When NpSrTlBr6 [P-31c] is calculated with r2SCAN+U, the Np-site μ_spin magnitude (incl. SOC) is 3.65 μB and the net spin moment μ_S from a spin-orbit calculation is 3.88 μB per formula unit.

We ran WC on the CuYOSe (1 0 0) surface [P4/nmm] (7.7 Å thick) and found that its theoretical minimum direct band gap is 1.060 eV. In experiments on bulk CuYOSe (tetragonal, P4/nmm), the optical gap is 2.58 eV (powder, direct, diffuse reflection).

When ZnCaBaP2 [Cmc21] is calculated with r2SCAN+rVV10, the Ba RMS displacement per axis at 0 K is 0.041 Å, the Ca RMS displacement per axis at 0 K is 0.050 Å, the Zn RMS displacement per axis at 0 K is 0.048 Å and the P RMS displacement per axis at 0 K is 0.051 Å.

We ran r2SCAN with HSE06 band edges on C on the P site in Ga4CdP4S [R3m] (crystallographic site 3a located at 0, 0, 0.25) and found that its ε(0/-) − E_v is 0.06 eV and its E_c − ε(0/-) is 2.30 eV.

When V3CrZn2O8 [R-3] is calculated with r2SCAN+U and HSE06, the static relative permittivity is 11.2.

We ran r2SCAN+rVV10 on Ag4NaBr6 [Amm2] and found that its plasma frequency is 1.97 eV, its root-mean-square Fermi velocity is 3.00 ×10⁵ m/s, its product of resistivity and mean free path is 40.7 ×10⁻¹⁶ Ω m², its ω_p,min is 0.69 eV, its largest principal plasma frequency is 3.13 eV and its ρ_0λ along the best axis is 16.4 ×10⁻¹⁶ Ω m².

When Cu6YGe2 [P4/mmm] is calculated with r²SCAN, the closest Cu–Ge contact distance is 2.40 Å, the shortest Cu–Cu bond length is 2.49 Å and the closest Y–Ge contact distance is 3.11 Å.

We ran PET-MAD-S 1.6 (machine-learned potential) on Zn4SeSPo2 [I-4] (+2% [110] uniaxial strain) and found that its V/N is 26.0 Å^3/atom.

We ran LDA on cubic titanium dioxide [Fm-3m] (remark: without LO-TO splitting) and found that its highest optical phonon frequency at Γ is 601 cm^-1. In the lab, TiO2 (rutile, P42/mnm) shows a highest zone-centre phonon of 826 cm⁻¹ (B2g, highest Raman-active mode).

We ran r²SCAN on Sn4PdIr3Ca2 [P-4m2] and found that its real part of the dielectric function at 633 nm is -7.6 and its Im(ε) at 633 nm is 10.

When a random alloy of AlSb0.491P0.509 [F-43m] is calculated with r2SCAN+rVV10, the formation enthalpy is -0.43 eV per atom.

We ran r2SCAN+rVV10 with HSE06 band edges on interstitial H in Ca5Al2Sb6 [Pbam] (in the growth that favours it most) (remark: further charges may be stable) and found that its defect formation energy at mid-gap is 1.26 eV.

We ran r²SCAN on the AuReTa6 (2 1 1) surface [Pm-3] and found that its surface energy γ is 2.93 J m-2.

We ran r²SCAN on La2Y2Mg [C2/m] and found that its V_zz at the Mg nucleus is -1.30 ×10²¹ V/m², its Mg-site field-gradient asymmetry parameter is 0.92, its magnitude of C_Q(Mg) is 6.25 MHz and its Mg NQR frequency ν_NQR (highest line) is 1.68 MHz.

When C2/m Y2Si2O7 (110) covered by P4/mmm FePt (100) is calculated with r2SCAN+rVV10, the shortest distance across the interface is 2.01 Å and the interface dipole (ID) is 1.13 eV.

We ran r²SCAN on HfSc2Ag2S6 [P-31m] and found that its V_zz at the Ag nucleus is -0.48 ×10²¹ V/m², its Ag-site field-gradient asymmetry parameter is 0.22, its V_zz at the Sc nucleus is -0.024 ×10²¹ V/m², its Sc-site field-gradient asymmetry parameter is 0.00, its magnitude of C_Q(Sc) is 0.130 MHz and its Sc NQR frequency ν_NQR (highest line) is 0.028 MHz.

When Ga2CaGeO6 [C2/c] is calculated with r²SCAN, the energy above the convex hull is 91 meV atom⁻¹, the atomisation energy per atom is 5.12 eV per atom and the theoretical density is 4.46 g cm⁻³.

When AgCaAs [Pnma] is calculated with r²SCAN, the single-crystal elastic constant C11 is 116 GPa, the single-crystal elastic constant C12 is 34.9 GPa, the single-crystal elastic constant C13 is 34.9 GPa, the single-crystal elastic constant C22 is 126 GPa, the single-crystal elastic constant C23 is 48.8 GPa and the single-crystal elastic constant C33 is 116 GPa.

We ran r²SCAN on type III GdKP4O12 and found that its magnitude of C_Q(Gd) is 145 MHz and its Gd NQR frequency ν_NQR (highest line) is 78.6 MHz.

We ran r2SCAN+rVV10 on C4H4Br2CuN8O6 [P21/c] and found that its V_zz at the Cu nucleus is -13.8 ×10²¹ V/m², its Cu-site field-gradient asymmetry parameter is 0.14, its magnitude of C_Q(Cu) is 73.4 MHz, its Cu NQR frequency ν_NQR (highest line) is 36.8 MHz, its V_zz at the Br nucleus is -45.3 ×10²¹ V/m² and its Br-site field-gradient asymmetry parameter is 0.08.

We ran r2SCAN, intrinsic part, bands filled at 300 K on RhPt [R-3m] and found that its spin Hall conductivity (r2SCAN) is 1767 ħ/e S/cm and its SHC for spin along the spin-current direction (r2SCAN) is 256 ħ/e S/cm.

We ran r2SCAN+rVV10 on YSmNa2Te4 [P2/m] and found that its CBM effective mass is 0.47 m0.

When C8H10ClNO3 [P-1] is calculated with r2SCAN+rVV10, the pressure coefficient of the band gap dE_g/dP is 48.6 meV/GPa, the theoretical change in band gap per unit volumetric strain is -0.73 eV, the theoretical rate of change of the minimum vertical gap with the natural logarithm of volume is -0.38 eV and the K is 15.0 GPa.

When CrW2Se4Te2 [P3m1] ([0001] axis strained by -3.6%, remaining dimensions unchanged) is calculated with LDA+U (remark: not the ground state; doubtful), the energy difference ΔE with respect to the unstrained lattice is 4.781 meV atom⁻¹ and the uniaxial stress (+ tensile, − compressive) is -2.219 GPa.